Simulation summary

| formula | symmetry | method | result |
|---|---|---|---|
| NiZr3N | No. 63 | DFT-r2SCAN | Bader volume averaged over Zr sites 15.4 Å³; Bader volume averaged over Ni sites 22.0 Å³; Bader volume averaged over N sites 12.5 Å³ |
| AuCa2N | No. 63 | DFT-r2SCAN | Bader volume averaged over Ca sites 13.6 Å³; Bader volume averaged over Au sites 31.3 Å³; Bader volume averaged over N sites 20.2 Å³ |
| Cr3GaMn2Se8 | No. 166 | DFT-r2SCAN | Bader volume averaged over Mn sites 15.4 Å³; Bader volume averaged over Ga sites 12.0 Å³; Bader volume averaged over Cr sites 10.9 Å³; Bader volume averaged over Se sites 28.7 Å³ |
| AlKGeO4 | No. 173 | DFT-r2SCAN | Bader volume averaged over K sites 20.1 Å³; Bader volume averaged over Al sites 3.5 Å³; Bader volume averaged over Ge sites 7.8 Å³; Bader volume averaged over O sites 18.2 Å³ |